We ran r²SCAN on the titanium tantalum carbide TiTa2C3 (No. 71) and found that its root-mean-square displacement of Ti along one axis at 0 K is 0.038 Å, its root-mean-square displacement of Ta along one axis at 0 K is 0.026 Å and its root-mean-square displacement of C along one axis at 0 K is 0.049 Å. We ran r²SCAN+U on the rubidium manganese uranium oxide Rb2MnU3O11 (No. 167) and found that its root-mean-square displacement of Rb along one axis at 0 K is 0.046 Å, its root-mean-square displacement of Mn along one axis at 0 K is 0.046 Å, its root-mean-square displacement of U along one axis at 0 K is 0.026 Å and its root-mean-square displacement of O along one axis at 0 K is 0.061 Å. When MnP2O7 (P21) is calculated with r²SCAN+U, the root-mean-square displacement of Mn along one axis at 0 K is 0.035 Å, the root-mean-square displacement of P along one axis at 0 K is 0.039 Å and the root-mean-square displacement of O along one axis at 0 K is 0.057 Å. We ran r²SCAN on the barium nickel sulfide BaNi2S4 (No. 11) and found that its root-mean-square displacement of Ba along one axis at 0 K is 0.041 Å, its root-mean-square displacement of Ni along one axis at 0 K is 0.043 Å and its root-mean-square displacement of S along one axis at 0 K is 0.050 Å.